First-principles data

Formula & Space group & System & Functional & Remark & Result \\
\hline
Ir2RhNi & No. 12 & - & r²SCAN & - & interband ε2 (3 eV) 17; interband ε2 (5 eV) 5.5 \\
VTiCrS4 & No. 8 & - & r2SCAN+SOC & - & orbital moments (spins along b, Cr) -0.016 μB; orbital moments (spins along b, Ti) -0.014 μB; orbital moments (spins along b, V) -0.022 μB; orbital moments (spins along [−0.06 0 1], Cr) -0.017 μB; orbital moments (spins along [−0.06 0 1], Ti) -0.011 μB; orbital moments (spins along [−0.06 0 1], V) -0.021 μB \\
Ga5Zn3La2 & No. 72 & (021) surface plane & r²SCAN & - & work function 4.00 eV \\
VTi3S6 & No. 148 & - & r²SCAN & - & bulk modulus 69 GPa \\
Y2CaSi2S8 & No. 9 & - & r²SCAN & - & bulk over shear modulus 2.67; longitudinal sound speed 4.76 km/s; transverse sound speed 2.38 km/s; mean sound speed 2.67 km/s; Debye temperature 282 K; minimum lattice thermal conductivity 0.67 W/(m K) \\
Al4Ni15Ti & No. 123 & - & r²SCAN & - & nearest neighbours (Ni–Al) 2.48 Å; nearest neighbours (Ni–Ni) 2.49 Å; nearest neighbours (Ti–Ni) 2.50 Å \\
LaPS4 & No. 11 & - & r2SCAN+rVV10 & - & distance to the next valence band 0.00 eV \\
CuNb2Si2 & No. 12 & - & r²SCAN & - & shear modulus 100 GPa; Young's modulus 258 GPa; Poisson ratio 0.28; density 7.00 g/cm³; hydrostatic bulk modulus 197 GPa; universal anisotropy index 0.21 \\
CrFeF6 & No. 148 & - & r2SCAN+U & - & elastic constant (C11) 79.4 GPa; elastic constant (C12) -18.8 GPa; elastic constant (C13) 33.7 GPa; elastic constant (C33) 121 GPa; elastic constant (C44) 66.9 GPa; elastic constant (C14) -31.1 GPa \\
Nb3TaLi4O12 & No. 146 & Tm at the Li position, Wyck. 3a, frac. coords. 0 0 0.5 & r2SCAN with HSE06 band edges & further charges may be stable & unpaired electrons outside 4f shells (charge +2) 0.00; unpaired electrons outside 4f shells (charge +1) 1 \\
SrTiO3(110) [Pm-3m] grown on Mg2Ge(111) [Fm-3m] & - & - & r2SCAN+rVV10 with HSE06 band edges & - & valence offset (film less substrate) -3.26 eV; conduction offset (film less substrate) -0.34 eV \\
BaLaS2 & R-3m & - & r2SCAN+rVV10 & metallic, and in good metals electrons carry most of the heat & bulk over shear modulus 1.81; longitudinal sound speed 4.76 km/s; transverse sound speed 2.68 km/s; mean sound speed 2.98 km/s; Debye temperature 291 K; minimum lattice thermal conductivity 0.61 W/(m K) \\
ZnCu3Ca2Ge4 & No. 115 & - & r²SCAN & - & permittivity at 633 nm (ε1) -4.2; permittivity at 633 nm (ε2) 7.6 \\
film of TiIr3(110) [Pm-3m] on AlP(110) [F-43m] & - & - & r2SCAN+rVV10 & - & shortest distance across 2.18 Å; interface dipole -0.0668 eV \\
Al2MnI4Br4 & No. 12 & - & r2SCAN+U+rVV10 & - & net moment 0.00 μB/atom \\
CuRbO & No. 139 & - & r2SCAN+U & - & energy of formation -1.12 eV/atom \\